DFT results

B2TaTi (Amm2) by DFT-r2SCAN → mean Bader charge (Ti) 1.40 e, mean Bader charge (Ta) 1.00 e, mean Bader charge (B) -1.20 e
La3Al2VO9 (C2/m) by r2SCAN+U → mean Bader charge (La) 2.15 e, mean Bader charge (Al) 2.60 e, mean Bader charge (V) 1.94 e, mean Bader charge (O) -1.51 e
Co6CrGa5 (Cmmm) by DFT-r2SCAN → mean Bader charge (Cr) 0.76 e, mean Bader charge (Co) -0.36 e, mean Bader charge (Ga) 0.28 e
Hf4In3Ti (P4/mmm) by DFT-r2SCAN → mean Bader charge (Hf) 0.43 e, mean Bader charge (Ti) 0.66 e, mean Bader charge (In) -0.79 e
HoNiSi2 (Cmcm) by DFT-r2SCAN → mean Bader charge (Ho) 1.60 e, mean Bader charge (Ni) -1.02 e, mean Bader charge (Si) -0.29 e
CoCl2·4H2O (P21/c) by r2SCAN+U+rVV10 → mean Bader charge (Co) 1.43 e, mean Bader charge (O) -1.25 e, mean Bader charge (H) 0.63 e, mean Bader charge (Cl) -0.73 e
BO9WY3 (P63) by DFT-r2SCAN → mean Bader charge (Y) 2.30 e, mean Bader charge (W) 3.12 e, mean Bader charge (B) 2.40 e, mean Bader charge (O) -1.38 e
MoNbW (Fmm2) by DFT-r2SCAN → mean Bader charge (Nb) 0.44 e, mean Bader charge (W) -0.30 e, mean Bader charge (Mo) -0.14 e
CaPd3Si2 (C2/m) by DFT-r2SCAN → mean Bader charge (Ca) 1.42 e, mean Bader charge (Pd) -0.70 e, mean Bader charge (Si) 0.34 e
HfMg4Pd15 (P4/mmm) by DFT-r2SCAN → mean Bader charge (Mg) 1.62 e, mean Bader charge (Hf) 1.86 e, mean Bader charge (Pd) -0.56 e
Ba2Pb (Pnma) by DFT-r2SCAN → mean Bader charge (Ba) 1.10 e, mean Bader charge (Pb) -2.20 e
LaSc2Zr (P4/mmm) by DFT-r2SCAN → mean Bader charge (La) -0.26 e, mean Bader charge (Sc) 0.81 e, mean Bader charge (Zr) -1.36 e
Ga2WZr6 (P-62m) by DFT-r2SCAN → mean Bader charge (Zr) 1.03 e, mean Bader charge (W) -2.55 e, mean Bader charge (Ga) -1.81 e
Al2Pd8Sc (Immm) by DFT-r2SCAN → mean Bader charge (Sc) 1.65 e, mean Bader charge (Pd) -0.68 e, mean Bader charge (Al) 1.89 e
C21H16FN (P-1) by r2SCAN+rVV10 → mean Bader charge (C) 0.05 e, mean Bader charge (H) 0.05 e, mean Bader charge (N) -1.33 e, mean Bader charge (F) -0.70 e
ordered Mg2RhSn0.5Ge0.5 (P-6m2) by DFT-r2SCAN → mean Bader charge (Mg) 1.52 e, mean Bader charge (Rh) -2.53 e, mean Bader charge (Sn) -0.38 e, mean Bader charge (Ge) -0.64 e
Mg2TlIn (R-3m) by DFT-r2SCAN → mean Bader charge (Mg) 1.40 e, mean Bader charge (Tl) -1.38 e, mean Bader charge (In) -1.43 e
CuO3Se (P21/m) by r2SCAN+U+rVV10 → mean Bader charge (Cu) 1.20 e, mean Bader charge (Se) 2.09 e, mean Bader charge (O) -1.10 e
Ca2MgAgN (P4/mmm) by DFT-r2SCAN → mean Bader charge (Ca) 1.36 e, mean Bader charge (Mg) 1.46 e, mean Bader charge (Ag) -1.91 e, mean Bader charge (N) -2.26 e
Y6GaSe4 (Cmcm) by r2SCAN+rVV10 → mean Bader charge (Y) 1.49 e, mean Bader charge (Ga) -2.39 e, mean Bader charge (Se) -1.64 e
ordered AgI0.25Br0.75 (I-42m) by r2SCAN+rVV10 → mean Bader charge (Ag) 0.45 e, mean Bader charge (I) -0.31 e, mean Bader charge (Br) -0.49 e
Ag4Si2Sr3 (C2/m) by DFT-r2SCAN → mean Bader charge (Sr) 1.42 e, mean Bader charge (Ag) -0.69 e, mean Bader charge (Si) -0.75 e
C12H26N2O10 (P-1) by r2SCAN+rVV10 → mean Bader charge (C) 0.70 e, mean Bader charge (H) 0.25 e, mean Bader charge (O) -1.26 e, mean Bader charge (N) -1.15 e
SrMg3In2 (C2/m) by DFT-r2SCAN → mean Bader charge (Sr) 1.38 e, mean Bader charge (Mg) 1.23 e, mean Bader charge (In) -2.53 e